DFT results

[MACE-MPA-0 (machine-learned potential)] ReHfSi (P-62m, No. 189): unit cell volume (Z = 3) = 142.8 Å³
[rev-vdW-DF2] SnTiTe4 (P2/m, No. 10): unit cell volume = 179.1 Å³, number of atoms in the cell = 6
[SOGGA11] RhFeTi4 (P4/mmm, No. 123): unit cell volume (6 atoms) = 92.69 Å³
[r²SCAN] ZrULiS4 (Imma, No. 74): unit cell volume = 663.9 Å³, number of atoms in the cell = 28, volume per atom = 23.71 Å³
[r2SCAN+rVV10] Bi2ZnSrNa2 (Pmc2_1, No. 26): volume of the unit cell = 349.6 Å³, number of formula units Z = 2
[rVV10] Ta4NbSe10 (Cm): cell volume V = 686.6 Å³, number of atoms in the cell = 30
[r²SCAN] CuCaGe2 (Cmcm, No. 63): unit cell volume (16 atoms) = 304.5 Å³
[MACE-MPA-0 (machine-learned potential)] Al2YLuO6 (Imm2, No. 44): cell volume = 204.9 Å³, number of formula units Z = 2
[r2SCAN+D3(BJ)] BiSb5Se2Te7 (Cm, No. 8): unit cell volume = 961.4 Å³, number of atoms in the cell = 30
[r²SCAN] Zn9Pd8 (Immm, No. 71): conventional cell volume (34 atoms) = 472.9 Å³
[PET-OMat-S (machine-learned potential)] mercury selenide (P3_221, No. 154): unit-cell volume = 176.0 Å³, number of atoms in the cell = 6
[r2SCAN+U+rVV10] FeTeBr7 (P1, No. 1): cell volume V = 592.9 Å³, number of formula units Z = 2
[r²SCAN] MnBaSb2 (I4/mmm, No. 139): volume of the conventional unit cell (Z = 4) = 495.8 Å³
[LDA] BiBa6Na2AsO12 (R-3, No. 148): cell volume V (hexagonal axes) = 1049 Å³, number of atoms in the cell = 66
[r2SCAN+U] Li2MnV(PO4)2 (P21/m): conventional cell volume = 297.1 Å³, number of atoms in the cell = 28
[HSE06+D3] KAsSe2 (Cc, No. 9): volume of the unit cell (32 atoms) = 912.6 Å³
[LDA] monoclinic NiP2 (C2/c): cell volume = 166.2 Å³, number of formula units Z = 4
[PBEsol] AlSc2N3 (Pmmn, No. 59): unit cell volume (12 atoms) = 123.3 Å³
[PBEsol] RbPCl3F (P1, No. 1): conventional cell volume (Z = 1) = 177.9 Å³
[MEAM (force field)] Co7Mn6 (R-3m, No. 166): unit-cell volume (hexagonal axes) = 457.2 Å³, number of atoms in the cell = 39
[MACE-MPA-0 (machine-learned potential)] HfSi4C5 (Imm2, No. 44): unit-cell volume (20 atoms) = 229.5 Å³
[r2SCAN+rVV10] portlandite (calcium hydroxide): volume of the unit cell (5 atoms) = 52.50 Å³, volume per atom = 10.50 Å³
[r2SCAN+D4] HfGeSe3 (R-3, No. 148): unit cell volume (hexagonal axes, 30 atoms) = 756.0 Å³
[PBE] AuPd2Ge (Fm-3m): cell volume V = 259.7 Å³, number of formula units Z = 4